Calculated properties

Compound	Symmetry	Method	Result
monoclinic Ge<sub>2</sub>In<sub>2</sub>O<sub>7</sub>	-	HSE06	cell volume 285.1 Å³; number of atoms in the cell 22
InN<sub>2</sub>Sc	R-3m	LDA	unit cell volume (hexagonal axes, 12 atoms) 138.4 Å³
PtRhV<sub>4</sub>	F-43m	r²SCAN	conventional cell volume (24 atoms) 320.6 Å³; volume per atom 13.36 Å³
LiCuTe	F-43m	PET-OMat-S (machine-learned potential)	unit cell volume 243.1 Å³; number of atoms in the cell 12
CrF<sub>6</sub>Rb	R-3	BLYP	unit cell volume (hexagonal axes) 401.2 Å³; number of formula units Z 3
SrCa2PbTe4	P2/m	SevenNet-l3i5 (machine-learned potential)	conventional cell volume 281.2 Å³; number of atoms in the cell 8
O<sub>4</sub>TiV	I-4m2	PET-OMat-S (machine-learned potential)	unit-cell volume 139.3 Å³; number of formula units Z 2
InRh<sub>3</sub>Sc<sub>2</sub>	P-3m1	r²SCAN	unit cell volume 196.7 Å³; number of formula units Z 2
CrAs2	P63/mmc	r²SCAN	volume of the unit cell 103.1 Å³; number of atoms in the cell 6
MnTi	Pm-3m	r²SCAN	cell volume V 27.88 Å³; number of formula units Z 1
hexagonal GaN	-	MACE-MPA-0 (machine-learned potential)	unit cell volume 46.70 Å³; number of atoms in the cell 4
Cl<sub>2</sub>Co	C2/m	rVV10	volume of the conventional unit cell (Z = 2) 125.0 Å³; volume per atom 20.84 Å³
rock-salt GeTe	-	PBE	unit cell volume 221.1 Å³; number of atoms in the cell 8
MnRe	Pmc2<sub>1</sub>	r²SCAN	conventional cell volume 56.72 Å³; number of atoms in the cell 4
Hg<sub>2</sub>SeTe	R3m	Stillinger-Weber (force field)	unit cell volume (hexagonal axes) 370.0 Å³; number of formula units Z 3; volume per atom 30.84 Å³
Cu<sub>3</sub>LiTe<sub>4</sub>Ti	P-43m	HSE06	cell volume V 229.5 Å³; number of formula units Z 1
chalcopyrite AgAlTe<sub>2</sub>	-	vdW-DF2	unit-cell volume 546.2 Å³; number of formula units Z 4
Pd	Fm-3m	GFN1-xTB (tight binding)	unit cell volume 63.32 Å³; number of atoms in the cell 4
Ba2SrAs2O8	R-3m	vdW-DF3-opt2	volume of the conventional unit cell (hexagonal axes, 39 atoms) 595.5 Å³
CrCoSi6As6	P21	PBE	unit cell volume 516.0 Å³; number of atoms in the cell 28
wurtzite MgTe	P63mc	PBE	unit-cell volume 138.4 Å³; number of formula units Z 2
Hf<sub>2</sub>PtRe	Cmmm	PET-OMat-S (machine-learned potential)	unit cell volume (8 atoms) 143.3 Å³
Ge<sub>2</sub>SbScSe<sub>5</sub>	P3m1	rVV10	cell volume 226.2 Å³; number of formula units Z 1
MgSc6Te8	Fm-3m	r2SCAN+rVV10	volume of the conventional unit cell 1598 Å³; number of atoms in the cell 60